crystal & space group & theory & result \\
\hline
N$_{4}$ScZr$_{3}$ & Pm$\bar{3}$m, cubic & DFT-PBEsol & minimum eigenvalue of the electron-phonon resistivity tensor ρ$_{e}$-ph at 300 K 10.49 uOhm cm; ratio of the largest to the smallest principal resistivity 1.00; 300 K nanowire resistivity for a square cross section 8 nm on a side 17.8 uOhm cm \\
YZn$_{2}$ & Imma, orthorhombic & DFT-r2SCAN & minimum eigenvalue of the electron-phonon resistivity tensor ρ$_{e}$-ph at 300 K 24.55 uOhm cm; ratio of the largest to the smallest principal resistivity 1.53; phonon contribution to the resistivity at 77 K (Ziman formula, r2SCAN meta-GGA) 5.86 uOhm cm; phonon-limited (1/ρ)(dρ/dT) at T = 300 K from r2SCAN 0.351 % per K; r2SCAN Drude scattering time τ at 300 K 9.0 fs; Drude plasma frequency calculated with r2SCAN 4.13 eV \\
CLu$_{3}$Sn & Pm$\bar{3}$m, cubic & DFT-PBEsol & minimum eigenvalue of the electron-phonon resistivity tensor ρ$_{e}$-ph at 300 K 25.85 uOhm cm; ratio of the largest to the smallest principal resistivity 1.00; 300 K nanowire resistivity for a square cross section 8 nm on a side 58.5 uOhm cm \\
La2Ge2S & R-3m & DFT-PBEsol & minimum eigenvalue of the electron-phonon resistivity tensor ρ$_{e}$-ph at 300 K 36.83 uOhm cm; ratio of the largest to the smallest principal resistivity 3.19; electron-phonon resistivity at 77 K in the Ziman approximation 9.71 uOhm cm; temperature coefficient of resistivity (TCR) due to electron-phonon scattering at 300 K 0.35 % per K; Drude relaxation time at 300 K 6.4 fs; PBEsol plasma energy 3.99 eV \\
CaBeSi & P4/nmm & DFT-PBEsol & minimum eigenvalue of the electron-phonon resistivity tensor ρ$_{e}$-ph at 300 K 42.33 uOhm cm; ratio of the largest to the smallest principal resistivity 4.87; electron-phonon resistivity at 77 K in the Ziman approximation 6.27 uOhm cm; temperature coefficient of resistivity (TCR) due to electron-phonon scattering at 300 K 0.40 % per K; Drude relaxation time at 300 K 19.6 fs; PBEsol plasma energy 2.08 eV \\
AgInLi$_{2}$ & F$\bar{4}$3m, cubic & DFT-PBEsol & minimum eigenvalue of the electron-phonon resistivity tensor ρ$_{e}$-ph at 300 K 7.71 uOhm cm; ratio of the largest to the smallest principal resistivity 1.00; electron-phonon resistivity at 77 K in the Ziman approximation 1.33 uOhm cm; temperature coefficient of resistivity (TCR) due to electron-phonon scattering at 300 K 0.37 % per K; Drude relaxation time at 300 K 11.5 fs; PBEsol plasma energy 7.44 eV \\
AuRhZn$_{2}$ & P4/mmm, tetragonal & DFT-PBEsol & minimum eigenvalue of the electron-phonon resistivity tensor ρ$_{e}$-ph at 300 K 6.05 uOhm cm; ratio of the largest to the smallest principal resistivity 1.27; electron-phonon resistivity at 77 K in the Ziman approximation 1.29 uOhm cm; temperature coefficient of resistivity (TCR) due to electron-phonon scattering at 300 K 0.35 % per K; Drude relaxation time at 300 K 30.2 fs; PBEsol plasma energy 4.79 eV \\
LiPd & R$\bar{3}$m, rhombohedral & DFT-PBEsol & minimum eigenvalue of the electron-phonon resistivity tensor ρ$_{e}$-ph at 300 K 2.76 uOhm cm; ratio of the largest to the smallest principal resistivity 3.71; electron-phonon resistivity at 77 K in the Ziman approximation 0.56 uOhm cm; temperature coefficient of resistivity (TCR) due to electron-phonon scattering at 300 K 0.37 % per K; Drude relaxation time at 300 K 33.6 fs; PBEsol plasma energy 6.31 eV \\
C$_{2}$Ta$_{2}$Zr & R$\bar{3}$m, rhombohedral & DFT-PBEsol & minimum eigenvalue of the electron-phonon resistivity tensor ρ$_{e}$-ph at 300 K 14.07 uOhm cm; ratio of the largest to the smallest principal resistivity 1.11; electron-phonon resistivity at 77 K in the Ziman approximation 1.53 uOhm cm; temperature coefficient of resistivity (TCR) due to electron-phonon scattering at 300 K 0.46 % per K; Drude relaxation time at 300 K 24.3 fs; PBEsol plasma energy 3.72 eV \\
Hf$_{2}$IrRe & P4/mmm, tetragonal & DFT-PBEsol & minimum eigenvalue of the electron-phonon resistivity tensor ρ$_{e}$-ph at 300 K 9.44 uOhm cm; ratio of the largest to the smallest principal resistivity 1.57; electron-phonon resistivity at 77 K in the Ziman approximation 1.89 uOhm cm; temperature coefficient of resistivity (TCR) due to electron-phonon scattering at 300 K 0.353 % per K; Drude relaxation time at 300 K 31.6 fs; PBEsol plasma energy 3.80 eV \\
Al$_{3}$Au$_{3}$Os$_{2}$ & P4/mmm, tetragonal & DFT-r2SCAN & minimum eigenvalue of the electron-phonon resistivity tensor ρ$_{e}$-ph at 300 K 9.12 uOhm cm; ratio of the largest to the smallest principal resistivity 3.71; phonon contribution to the resistivity at 77 K (Ziman formula, r2SCAN meta-GGA) 2.29 uOhm cm; phonon-limited (1/ρ)(dρ/dT) at T = 300 K from r2SCAN 0.36 % per K; r2SCAN Drude scattering time τ at 300 K 13.1 fs; Drude plasma frequency calculated with r2SCAN 5.57 eV \\
ThRh3B & Pm-3m & DFT-PBEsol & minimum eigenvalue of the electron-phonon resistivity tensor ρ$_{e}$-ph at 300 K 11.62 uOhm cm; ratio of the largest to the smallest principal resistivity 1.00; electron-phonon resistivity at 77 K in the Ziman approximation 1.89 uOhm cm; temperature coefficient of resistivity (TCR) due to electron-phonon scattering at 300 K 0.376 % per K; Drude relaxation time at 300 K 65.8 fs; PBEsol plasma energy 2.53 eV \\